DFT results

r²SCAN predicts that Hf3AuC2 [P63/mmc] has an atomic volume of 15.1 Å3/atom.

r²SCAN predicts that RbTl2ScF6 [P21/c] has an electron effective mass of 0.58 mₑ.

r²SCAN predicts that NbV4Ga [Cmmm] (remark: metallic, and in good metals electrons carry most of the heat) has a B/G of 1.87, a longitudinal wave speed c$_L$ of 5.54 km/s, a speed of sound (transverse waves) of 3.09 km/s, a mean sound speed of 3.44 km/s, a Θ$_D$ of 419 K and a κ$_L$,min of 1.1 W/mK.

r2SCAN+U predicts that Mn2TiV3(PO4)6 [P1] has a B/G of 2.59, a longitudinal wave speed c$_L$ of 8.03 km/s, a speed of sound (transverse waves) of 4.06 km/s, a mean sound speed of 4.55 km/s, a Θ$_D$ of 587 K and a κ$_L$,min of 1.7 W/mK.

HSE06 predicts that LiCuGa$_2$Se$_2$S$_2$ [C2] (biaxially strained by -1.2% in the (010) plane) has an atomic volume of 20.7 Å3/atom.

MACE-MPA-0 (machine-learned potential) predicts that BaAl$_2$SiSe$_6$ [P1] (biaxially strained by +1.2% in the (010) plane) has a lowest Γ-point phonon frequency excluding acoustic modes (imaginary reported as negative) of 37.16 cm^-1.

r²SCAN predicts that the (0001) surface of Cd3Si2I6F8 [P-3] has a γ$_{surf}$ of 0.01 J/m².

r²SCAN predicts that L12 Pt$_3$Sn [Pm$\bar{3}$m] has a Pt 5d orbital occupancy per atom of 9.1, an occupied Pt 5d band center relative to the Fermi level of -3.51 eV, a Sn 5s orbital occupancy per atom of 1.4, an occupied Sn 5s band center relative to the Fermi level of -8.35 eV, a Sn 5p orbital occupancy per atom of 2.5 and an occupied Sn 5p band center relative to the Fermi level of -5.53 eV.

r²SCAN predicts that the (011) surface of Ba4BiAuGa6Se10S6 [Pm] has a γ$_{surf}$ of 0.22 J/m².

PBEsol+DMFT predicts that L12 MnNi$_3$ (+2% [001] uniaxial strain, lateral dimensions fixed) has a highest long-lived on-site d-electron moment in the paramagnetic (PM) phase of 3.488 Bohr magnetons and a largest unscreened (instantaneous) d-shell local moment of 3.659 Bohr magnetons.

r²SCAN gives CaMnIn5 [P4/mmm] a magnitude of the Mn quadrupole coupling constant of 8.19 MHz and a frequency of the uppermost Mn NQR line of 2.46 MHz.

r2SCAN+rVV10 with HSE06 band edges predicts that SiSe$_2$(010) grown on Te(10$\bar{1}$0) has a VBO (SiSe$_2$ − Te) of -1.66 eV and a CBO (SiSe$_2$ − Te) of 0.59 eV.

HSE06 predicts that Cl6 Na1 Nb1 Tl1 [P-31c] has a calculated smallest direct band-gap energy E$_g$,dir of 1.39 eV.

r²SCAN predicts that Sc$_2$RuRh [Fm$\bar{3}$m] has a mean Sc Bader volume of 10.0 Å3, a mean Ru Bader volume of 22.8 Å3 and a mean Rh Bader volume of 22.6 Å3.

r²SCAN gives topaz (Al$_2$SiO$_4$F$_2$) an α$_e$ of 1.88, an e⁻ polaron binding energy of 191 meV, a polaron effective mass m*$_p$ (electron) of 0.66 mₑ, a Fröhlich coupling constant α for holes of 4.91, a polaron binding energy E$_p$ (holes) of 526 meV and an effective longitudinal optical phonon frequency of 99 meV.

r2SCAN+rVV10 gives InSnCl$_3$ [R$\bar{3}$] a convex hull distance ΔE$_{hull}$ of 60 meV atom⁻¹, a cohesive energy of 3.12 eV/atom, a mass per unit volume of 3.73 g/cm3 and a DFT+SOC formation energy of -1.100 eV/atom.

MS1 predicts that neutral Si on the Au site (SiAu) (8-fold site) in CaAu$_6$Si$_2$ [P4/mmm] (simulation box of 36 atoms) has an electronic density of states near the Fermi level (within about 0.4 eV) of 0.303 states/eV per atom.

PBEsol predicts that YLuS$_3$ [Cmcm] has a hole conductivity effective mass (directional harmonic mean) of 0.586 mₑ, a Voigt–Reuss–Hill shear modulus of 19.66 GPa, a Hill Young's modulus E$_H$ of 54.78 GPa, a ν$_{VRH}$ of 0.393 and a longitudinal wave velocity of the polycrystalline aggregate of 4.454 km/s.

r2SCAN+rVV10 predicts that SnSbF$_5$ [Pbcm] (remark: without LO-TO splitting) has a highest optical phonon frequency at Γ of 559 cm^-1.

r²SCAN gives La$_3$Mg [P4/mmm] a mass per unit volume of 5.34 g/cm3, a decomposition energy ΔE$_d$ (compound minus competing phases) of 26 meV atom⁻¹ and a cohesive energy of 3.43 eV/atom.

r²SCAN gives Ag$_2$ZnAl$_3$ [P6$_3$/mmc] a B$_0$ of 97 GPa.

r2SCAN with HSE06 band edges predicts that a Ti dopant on a Ta site (TiTa) in Sr$_2$ScTaO$_6$ [P2$_1$/c] (growth conditions giving the lowest defect formation energy) (remark: further charges may be stable) has a formation energy for E$_F$ in the middle of the band gap of -0.45 eV.

HSE06 + spin-orbit coupling predicts that electron transport in ZnSnAsP [R3m] has a S (300 K, doping 1e+18 cm⁻³) of -184 uV/K, a S (300 K, doping 1e+19 cm⁻³) of -78 uV/K and a S (300 K, doping 1e+20 cm⁻³) of -79 uV/K.

r²SCAN predicts that Y$_2$MgAu$_4$Al$_3$ [P$\bar{4}$m2] has a nearest-neighbour Au–Al distance of 2.44 Å, a nearest-neighbour Mg–Au distance of 2.63 Å and a nearest-neighbour Y–Al distance of 3.31 Å.